Formula & Symmetry & Method & Remark & Result \\
\hline
Hf2ZrS4Se2 & C2/m, #12 & r2SCAN+D3(BJ) & - & unit cell volume (Z = 2) 420.6 Å³; volume per atom 23.37 Å³ \\
Ruddlesden-Popper Sr3Cr2O7 & - & HSE06 & - & unit cell volume 291.4 Å³; number of atoms in the cell 24 \\
USbS & P4/nmm & LDA & - & unit cell volume (Z = 2) 128.3 Å³ \\
SrO2 & I4/mmm & PBE+D3 & - & unit cell volume (6 atoms) 86.16 Å³ \\
AuTlAs & Cmce & r2SCAN+rVV10 & - & unit cell volume 593.3 Å³; number of formula units Z 8 \\
LaB6 & Pm-3m, #221 & r2SCAN+rVV10 & - & unit cell volume 71.35 Å³; number of atoms in the cell 7; volume per atom 10.19 Å³ \\
IrSn4 & P4/nbm & r²SCAN & - & unit cell volume 232.3 Å³; number of atoms in the cell 10 \\
Rb2SnAs2 & Ibam, #72 & r2SCAN+rVV10 & - & unit cell volume 720.6 Å³; number of atoms in the cell 20; volume per atom 36.03 Å³ \\
GaMoO3 & C2/m, #12 & r2SCAN+U & - & unit cell volume 240.0 Å³; number of formula units Z 4; volume per atom 12.00 Å³ \\
Li2Fe3RuO8 & Cc, #9 & HSE06 & - & unit cell volume (56 atoms) 573.4 Å³ \\
K2BeH4 & Pnma, #62 & r²SCAN & - & unit cell volume (28 atoms) 402.6 Å³; volume per atom 14.38 Å³ \\
InN & Cmc21, #36 & GGA-PBE & - & unit cell volume 128.9 Å³; number of formula units Z 4 \\
Ti2PBr & P-6m2, #187 & SevenNet-l3i5 (machine-learned potential) & doubtful: it relaxed to a cell whose proportions differ from the given one's by over 8% & unit cell volume 65.71 Å³; number of formula units Z 1 \\
TiTaC & F-43m, #216 & r²SCAN & - & unit cell volume 649.4 Å³; number of formula units Z 16 \\
BaSi2S5 & I-42d, #122 & r²SCAN & - & unit cell volume 1620 Å³; number of atoms in the cell 64 \\
SiNF & Pca21 & optB86b-vdW & - & unit cell volume 140.4 Å³; number of formula units Z 4 \\
Na2SiN2 & Ibam, #72 & HSEsol & - & unit cell volume 244.0 Å³; number of atoms in the cell 20 \\
B2In3N4P & I-4m2, #119 & rMS-RPBEl & - & unit cell volume 257.7 Å³; number of formula units Z 2; volume per atom 12.88 Å³ \\
KLi3Si4O10 & C2/m, #12 & r2SCAN+rVV10 & - & unit cell volume 457.6 Å³; number of formula units Z 2; volume per atom 12.71 Å³ \\
CuAu-type InGaP2 & - & GGA-PBEsol & - & unit cell volume 90.53 Å³; number of formula units Z 1 \\
WMn2B2 & Cmmm, #65 & r²SCAN & - & unit cell volume 195.6 Å³; number of atoms in the cell 20 \\
HfZr5N5 & C2/m, #12 & r²SCAN & - & unit cell volume (22 atoms) 287.6 Å³ \\
SnSi7 & I-42m, #121 & CHGNet 0.3.0 (machine-learned potential) & - & unit cell volume 355.1 Å³; number of formula units Z 2 \\
WNF & P63cm, #185 & r²SCAN & - & unit cell volume (Z = 12) 422.6 Å³ \\
frohbergite (FeTe2) & - & GGA-PBEsol & - & unit cell volume 122.2 Å³; number of formula units Z 2 \\
Ag5CuSn2 & Pm, #6 & GGA-PBEsol & - & unit cell volume (Z = 2) 280.2 Å³ \\
ScGe2SbTe5 & P3m1, #156 & r2SCAN+rVV10 & - & unit cell volume 261.7 Å³; number of formula units Z 1 \\
PbGe4Se5 & Immm, #71 & SevenNet-l3i5 (machine-learned potential) & - & unit cell volume (Z = 2) 487.6 Å³; volume per atom 24.38 Å³ \\
LaNiAs & P63/mmc, #194 & HSE06 & - & unit cell volume 122.0 Å³; number of formula units Z 2 \\
Sc6InSnC2 & Fm-3m, #225 & GGA-PBEsol & - & unit cell volume (40 atoms) 725.9 Å³; volume per atom 18.15 Å³ \\
Ba2Ag2AsBi & P-6m2 & PET-MAD-S 1.6 (machine-learned potential) & - & unit cell volume 183.4 Å³; number of atoms in the cell 6 \\
MoW3S8 & R3m, #160 & GFN1-xTB (tight binding) & - & unit cell volume (hexagonal axes) 613.0 Å³; number of formula units Z 3 \\